Calculated properties

Crystal & Space group & Case & Method & Remark & Result \\
\hline
Ba2CaTe3 & P-3m1 & Li on Ca's site & r²SCAN+rVV10 with HSE06 band edges & further charges may be stable & emission bandwidth at 300 K for electron capture by a center of charge 0 0.37 eV \\
Bi2 Ca4 O9 & P2$_{1}$/c & - & r²SCAN & - & bismuth 6s occupation number per atom 1.0; barycentre of the filled part of the Bi 6s band referenced to the valence band edge E$_{v}$ -8.29 eV; bismuth 6p occupation number per atom 1.1; barycentre of the filled part of the Bi 6p band referenced to the valence band edge E$_{v}$ -3.52 eV; oxygen 2p occupation number per atom 5.1; barycentre of the filled part of the O 2p band referenced to the valence band edge E$_{v}$ -1.43 eV \\
CaTa$_{4}$O$_{11}$(11$\bar{2}$0) on a CaMg$_{2}$N$_{2}$(0001) substrate & - & - & r²SCAN+rVV10 & - & ideal work of separation 2.10 J/m2; shortest nearest-neighbour distance across the interface 1.92 Å; interfacial dipole 2.89 eV \\
Y2RuZn16 & R3m & - & r²SCAN & - & interband imaginary permittivity ε″ at 3 eV 15; interband imaginary permittivity ε″ at 5 eV 8.3 \\
Au1 Dy1 Se3 Sr1 & Pnma & - & r²SCAN+rVV10 & - & V/N 24.9 Å^3/atom \\
YInGaAlN4 & Pm & - & optPBE-vdW & - & computed lowest direct band-gap energy E$_{dir}$ 1.415 eV \\
Cu2BeGeTe4 & I-4 & - & r²SCAN+rVV10 & - & ΔE(VB1–VB2) 0.00 eV \\
Cd1 Cu1 O4 V1 & Cmcm & - & HSE & - & computed band gap 2.34 eV \\
B5 F3 O7 Sr1 & Cmc2$_{1}$ & - & r²SCAN & signs depend on the cell's orientation & piezoelectric modulus d$_{15}$ 0.7 pC/N; piezoelectric modulus d$_{24}$ 1.9 pC/N; piezoelectric modulus d$_{31}$ -0.6 pC/N; piezoelectric modulus d$_{32}$ 2.0 pC/N; piezoelectric modulus d$_{33}$ 5.6 pC/N \\
Al1 Cu2 S2 Se1 & Cc & - & HSE & - & computed band gap 0.00 eV \\
crystalline PdTi/a-HfO$_{2}$, with 2 O/nm² at the interface & - & - & r²SCAN with HSE06 band edges & a learned potential made the glass; doubtful & Schottky barrier to the valence band 4.006 eV \\
Sr2LaMoO6 & C2/m & - & r²SCAN+U & - & magnetization M 0.00 μB/atom \\
Au2 Ba1 Ge1 S1 Se3 & P1 & - & r²SCAN+rVV10 & - & centroid of the Ba-projected phonon DOS 67 cm⁻¹; centroid of the Au-projected phonon DOS 74 cm⁻¹; centroid of the Ge-projected phonon DOS 201 cm⁻¹; centroid of the Se-projected phonon DOS 149 cm⁻¹; centroid of the S-projected phonon DOS 245 cm⁻¹ \\
Cr3 V1 & Fm$\bar{3}$m & - & r²SCAN + SOC & - & vanadium orbital moment m$_{orb}$ for S ∥ a -0.021 μB \\
Au2 S4 Sn1 Sr1 & I222 & - & r²SCAN+rVV10 shifted to the HSE06 gap & - & n$_{a}$(589 nm) 2.87; refractive index for 589 nm light polarised parallel to the b-axis 2.63; refractive index at 589 nm for light polarized along c 2.83 \\
AgSb5O13 & Cmcm & - & r²SCAN shifted to the HSE06 gap & - & refractive index n (λ → ∞) 1.94; ε$_{inf}$ 3.78; RI at 589 nm 2.00; static electronic birefringence 0.059; birefringence at 589 nm 0.067; direct absorption edge (α = 1 μm⁻¹) 2.82 eV \\
a-Al$_{0.65}$Hf$_{0.35}$O$_{1.675}$ & - & - & r²SCAN+rVV10 & a learned potential made the glass & density (d) 5.863 g/cm3; Young's modulus E 147.137 GPa; ⟨CN_cation⟩ 5.203; mean bond length 1.933 Å; per-atom formation energy -3.401 eV per atom \\
(10$\bar{1}$0)-oriented cesium bismuth bromide surface & P$\bar{3}$m1 & terminated by half a layer of CsBr, with 2 Br beneath & r²SCAN+rVV10 & - & outward displacement of the outermost Br atoms relative to the slab centre -0.03 Å; outward displacement of the outermost Cs atoms relative to the slab centre -0.38 Å \\
Ir7 Ti1 & Fm$\bar{3}$m & rhodium on the iridium site (next to 10 Ir and 2 Ti), 1 in 28 & PET-OMat-S (machine-learned potential) & - & ΔE$_{sub}$ -0.02 eV \\
Bi1 Mg1 O3 & R$\bar{3}$ & - & MACE-MPA-0 (machine-learned potential) & - & softest optical mode frequency at q = 0 (negative if unstable) 89.77 cm⁻¹ \\
In2 Na1 Rb1 Si2 & P4mm & - & GAM & - & V/N 29.1 Å^3/atom \\
ε-FeSi-type nickel monosilicide & - & - & r²SCAN & - & spin polarization P of the electric current (P < 0 for minority spin) 0.00 %; min. plasma freq. over all directions 2.87 eV; highest Drude plasma frequency along any direction 2.87 eV; ρ$_{0λ}$ 21.8 10⁻¹⁶ Ω m²; resistivity–mean free path product along the most favorable axis 21.8 10⁻¹⁶ Ω m²; (ρλ)_max (worst axis) 21.8 10⁻¹⁶ Ω m² \\
Ca2 Ir1 Pd1 Zn1 & Imm2 & - & r²SCAN & - & computed band gap including spin-orbit coupling 0.00 eV \\
CaZnIn3 & I4mm & - & r²SCAN & - & formation energy -0.34 eV per atom \\
Fe1 Hf2 V3 & R$\bar{3}$m & tantalum on the hafnium site, 1 in 8 & optB88-vdW & - & density of states within about 0.4 eV of the Fermi energy 0.973 states/eV per atom \\
orthorhombic CaZrO3 & Pnma & at 600 K & r²SCAN & - & a-axis lattice thermal conductivity 2.3 W m-1 K-1; κ$_{ph}$ ∥ b 2.6 W m-1 K-1; κ$_{lat}$ (c axis) 2.6 W m-1 K-1 \\
(11$\bar{2}$0)-oriented ordered Rb$_{0.5}$K$_{2.5}$P surface & P3m1 & 8.5 Å film & vdW-DF-cx & doubtful: it includes the strain energy of another functional's geometry & specific surface energy 0.41 J/m2 \\
Ge3 Ni1 Tm1 & Cmmm & - & r²SCAN & - & formation energy -0.58 eV per atom \\
Pt7 Ta1 & C2/m & - & r²SCAN & - & Fermi-level density of states g(E$_{F}$) in the presence of SOC 0.70 per eV per atom; cohesive energy including spin-orbit coupling 5.86 eV per atom \\
Co9 Cu3 O16 & R3m & - & r²SCAN+U & - & distance between the nearest copper and oxygen atoms 1.88 Å; distance between the nearest cobalt and oxygen atoms 1.90 Å \\
In1 Pd7 & Fm$\bar{3}$m & - & revTPSS & doubtful & density of states within about 0.2 eV of the Fermi energy 1.349 states/eV per atom \\
Sr1 Te2 & C2/c & - & HSE & - & computed band gap 0.77 eV \\